Rb2WO3(SeO3) (Pnma) by DFT-HSE06 → formation energy -1.77 eV per atom
Li9Al13Cr6O30 (P2/m) by r²SCAN+U → formation energy -2.84 eV per atom
LiGaTe2 (Pna21) by r²SCAN+rVV10 → formation energy -0.71 eV per atom
RaCeAgSe3 (Cmcm) by r²SCAN+rVV10 → formation energy -1.79 eV per atom
Sr2PtZn3Ga4 (P-4m2) by PET-OMat-S (machine-learned potential) → formation energy -0.46 eV per atom
Rb2Zr2S3 (R-3m) by rev-vdW-DF2 → formation energy -1.35 eV per atom
Mg5OS4 (P3m1) by r²SCAN+rVV10 → formation energy -1.80 eV per atom
BaCaBiSbO6 (P222) by DFT-r2SCAN → formation energy -2.21 eV per atom